DFT results

Ga1 Hf2 O6 Rb1 (P4/mmm), +3% (110) biaxial strain by r2SCAN → strain normal to the (110) plane -1.615 %